Simulation summary

At the r2SCAN level, hexagonal ScIrSi (#189) shows an energy above hull of 50 meV/atom, a cohesive energy of 6.46 eV/atom, a states at Fermi level of 0.26 per eV per atom, an unenhanced Sommerfeld coefficient of 1.86 mJ/(mol K²), a density of 9.38 g/cm³ and a formation energy with spin-orbit coupling of -1.175 eV/atom.

According to r2SCAN, Hf4N (Pm-3m) has an energy above hull of 82 meV/atom, a cohesive energy of 6.81 eV/atom, a states at Fermi level of 0.86 per eV per atom, an unenhanced Sommerfeld coefficient of 10.10 mJ/(mol K²), a density of 13.32 g/cm³ and a formation energy with spin-orbit coupling of -0.764 eV/atom.

At the r2SCAN level, monoclinic CuZn₆Al₂ (#12) shows an energy above hull of 80 meV/atom, a cohesive energy of 2.20 eV/atom, a states at Fermi level of 0.24 per eV per atom, an unenhanced Sommerfeld coefficient of 5.04 mJ/(mol K²) and a density of 6.18 g/cm³.

According to r2SCAN, hexagonal HfFe₆Ge₆ (#191) has an isochoric heat capacity (50 K) of 66 J/(mol K), an isochoric heat capacity (100 K) of 185 J/(mol K), an isochoric heat capacity (200 K) of 276 J/(mol K), an isochoric heat capacity (298 K) of 300 J/(mol K), an isochoric heat capacity (600 K) of 318 J/(mol K) and an isochoric heat capacity (1000 K) of 322 J/(mol K).

According to r2SCAN+U, monoclinic CaVSi₂O₆ (#15) has a vibrational entropy (50 K) of 5 J/(mol K), a vibrational entropy (100 K) of 29 J/(mol K), a vibrational entropy (200 K) of 92 J/(mol K), a vibrational entropy (298 K) of 151 J/(mol K), a vibrational entropy (600 K) of 288 J/(mol K) and a vibrational entropy (1000 K) of 405 J/(mol K).

According to PET-MAD, harmonic, at constant volume, on a structure that the potential relaxed and DFT didn't, CuScO (R3) has a harmonic heat capacity at 298 K by a learned potential of 63.3 J/(mol K).

According to r2SCAN, quasi-harmonic to first order, at constant pressure, with the electrons' part, if any, hafnon (HfSiO₄) has a heat capacity at constant pressure at 300 K by r2SCAN of 100.2 J/(mol K).

According to PBEsol+DMFT, orthorhombic RuGe₂ (#58) (on the lattice of PtGe2) has an electronic heat capacity coefficient γ of 0.534 mJ/(mol K²).